DFT results

MnCuGa (P63/mmc) by SevenNet-0 (machine-learned potential) (remark: without LO-TO splitting) -> highest zone-center phonon 200 cm-1
orthorhombic Er3Cu4Ge4 (Immm) by r2SCAN meta-GGA -> nearest neighbours (Cu–Ge) 2.45 Å, nearest neighbours (Er–Ge) 2.90 Å